At the r2SCAN+rVV10 shifted to the HSE06 gap level, Na2TlAgCl6 [R3] shows a calculated onset–gap separation (E_onset − E_gap) of 0.20 eV, a photon energy at which the direct absorption coefficient reaches 10 μm⁻¹ of 2.67 eV, an α_dir(589 nm) of 0.45 per μm and an ideal PCE at 0.5 μm absorber thickness (direct transitions only) of 17.6 %.